DFT results

[GGA-PBE] SrSiP2 in I-42d: cell volume V (16 atoms) = 371.8 Å³, volume per atom = 23.24 Å³
[r²SCAN] CuNi2C2 in P-3m1: cell volume V = 108.2 Å³, number of atoms in the cell = 10
[r2SCAN+rVV10] CoZrGe2Si2 in C2: cell volume V = 181.9 Å³, number of atoms in the cell = 12
[r2SCAN+rVV10] ZnCoPF in Cmc21: cell volume V (Z = 36) = 1735 Å³
[DFT-LDA] AuNi5 in P4/mmm: cell volume V = 67.69 Å³, number of atoms in the cell = 6, volume per atom = 11.28 Å³
[GGA-PBEsol] BaAuSn in P-6m2: cell volume V = 88.30 Å³, number of formula units Z = 1
[r²SCAN] MnCrN2 in P4/mmm: cell volume V = 36.20 Å³, number of atoms in the cell = 4
[r²SCAN] Ni3FeCa2As4 in P-4m2: cell volume V = 164.8 Å³, number of formula units Z = 1
[GGA-PBE] CsSrICl2 in P4mm: cell volume V = 218.1 Å³, number of atoms in the cell = 5, volume per atom = 43.63 Å³
[r2SCAN+rVV10] WCo in Pmma: cell volume V (4 atoms) = 50.85 Å³, volume per atom = 12.71 Å³
[MS0] Ba2STe in P4/mmm: cell volume V (4 atoms) = 156.0 Å³
[r²SCAN] Cu2PdY3 in P4/mmm: cell volume V = 126.1 Å³, number of formula units Z = 1